Calculated properties

CHGNet 0.3.0 (machine-learned potential) gives MgCr2O5 [Cmcm] a conventional cell volume of 420.9 Å³ and a number of formula units Z of 4.